Q: What does r2SCAN meta-GGA give for Ni3RhSi4 [Pm]?
A: The bulk modulus is 189 GPa.

Task: estimate the r2SCAN meta-GGA result for silicon disulfide [Pna2_1].
Answer: mean electron mass 1.10 m_e

Q: What does HSE06 hybrid DFT give for Br6CsIn2Pu [P1]?
A: The calculated least direct gap is 2.75 eV.

Q: What does GGA-PBEsol give for AlAs3Ga3P [Pmm2] (ε_[010] = +0.75%, uniaxial) (remark: doubtful)?
A: The mean electronic relative permittivity is 11.96 and the long-wavelength refractive index (mean over directions) is 3.459.

Task: estimate the HSE06 hybrid DFT result for ZnBe2F6 [C2/c].
Answer: calculated least direct gap 8.74 eV and calculated band gap with spin-orbit coupling 8.53 eV

Task: estimate the r2SCAN+rVV10 result for IrRhTe4 [P2/m].
Answer: shear modulus 25.6 GPa, Young's modulus 67.3 GPa, Poisson ratio 0.32, density 9.22 g/cm³, hydrostatic bulk modulus 55.5 GPa and universal anisotropy index 1.3

Q: What does r2SCAN meta-GGA give for AuBi3O6 [P2/m]?
A: The elastic constant (C11) is 112 GPa, the elastic constant (C12) is 72.8 GPa, the elastic constant (C13) is 59.4 GPa, the elastic constant (C22) is 232 GPa, the elastic constant (C23) is 55.7 GPa and the elastic constant (C33) is 152 GPa.

Task: estimate the r2SCAN meta-GGA result for CGeZr2 MAX phase.
Answer: reflectance (450 nm) 50 %, reflectance (550 nm) 52 %, reflectance (633 nm) 51 % and reflectance (650 nm) 51 %

Q: What does r2SCAN+rVV10 give for Br6PoRu [P-1]?
A: The calculated least direct gap is 0.29 eV.

Task: estimate the r2SCAN+rVV10 result for Cs2TaCl6 [Fm-3m].
Answer: energy above hull 0.0 meV/atom, cohesive energy 4.02 eV/atom, density 4.11 g/cm³ and formation energy with spin-orbit coupling -2.045 eV/atom
Experimentally, Cs2TaCl6 (Fm-3m) has a formation enthalpy of -1711 kJ/mol, or -1.97 eV/atom (single crystal, 298 K).

Q: What does r2SCAN+rVV10 give for Rh4Sc3 [R-3]?
A: The volume is 15.8 Å³/atom.

Task: estimate the GGA-PBEsol result for Ti4TaAg3 [P4/mmm] (remark: without LO-TO splitting).
Answer: top optical phonon 232 cm-1

Q: What does r2SCAN meta-GGA give for Ag2BaS2 [I4/mmm]?
A: The hole mass (in the ab plane) is 1.4 m_e and the hole mass (along c) is 0.84 m_e.

Q: What does HSE06+SOC give for cubic AsBaPt?
A: The undoped Seebeck coefficient with scattering by density of states (300 K) is -27 μV/K, the undoped Seebeck coefficient with scattering by density of states (600 K) is -28 μV/K and the undoped Seebeck coefficient with scattering by density of states (900 K) is -28 μV/K.

Task: estimate the HSE06 hybrid DFT result for W at the Nb position (W_Nb) in lithium hexachloroniobate [R-3] (remark: further charges may be stable; The perfect crystal gains by a distortion that a defect or a carrier set off in another calculation, so it is probably unstable at 0 K, and these numbers are for the undistorted form).
Answer: transition level above valence band (+1/0) 1.92 eV, transition level below conduction band (+1/0) 1.21 eV, transition level above valence band (0/-1) 2.91 eV and transition level below conduction band (0/-1) 0.22 eV

Q: What does r2SCAN meta-GGA give for CuAg2ZnGa [Imm2]?
A: The colour CIELAB (L*) is 85, the colour CIELAB (a*) is 4, the colour CIELAB (b*) is 1 and the colour CIELAB (C*) is 4.